First-principles data

We ran r2SCAN on Ba<sub>2</sub>Br<sub>2</sub>CN<sub>2</sub> (space group C2/m) (-1.5% (001) biaxial strain, out-of-plane dimension fixed) (remark: without LO-TO splitting) and found that its highest phonon wavenumber at q = 0 (without LO–TO splitting) is 2015 cm⁻¹.

When Ge<sub>2</sub>Pt<sub>3</sub>SiTi<sub>3</sub> (space group P3m1) is calculated with r2SCAN (remark: without LO-TO splitting), the highest phonon wavenumber at q = 0 (without LO–TO splitting) is 325 cm⁻¹.

When Ba<sub>2</sub>O<sub>5</sub>W (space group Pnma) is calculated with PBEsol (remark: without LO-TO splitting), the highest phonon wavenumber at q = 0 (without LO–TO splitting) is 829 cm⁻¹.

When Ge<sub>2</sub>Se<sub>2</sub>SnTe (space group Cmc2<sub>1</sub>) is calculated with PBEsol (remark: without LO-TO splitting), the highest phonon wavenumber at q = 0 (without LO–TO splitting) is 171 cm⁻¹.

We ran r2SCAN+rVV10 on AsIn<sub>2</sub>Sb (space group I-42d) (remark: without LO-TO splitting) and found that its highest phonon wavenumber at q = 0 (without LO–TO splitting) is 216 cm⁻¹.

When AgBaFSe (space group P4/nmm) is calculated with r2SCAN (remark: without LO-TO splitting), the highest phonon wavenumber at q = 0 (without LO–TO splitting) is 267 cm⁻¹.

We ran MACE-MPA-0 (machine-learned potential) on La<sub>2</sub>MgO<sub>5</sub>Sr (space group Immm) (remark: without LO-TO splitting) and found that its highest phonon wavenumber at q = 0 (without LO–TO splitting) is 694 cm⁻¹.

We ran BEEF-vdW on MgZnSeTe (space group R3m) (remark: without LO-TO splitting) and found that its highest phonon wavenumber at q = 0 (without LO–TO splitting) is 251 cm⁻¹.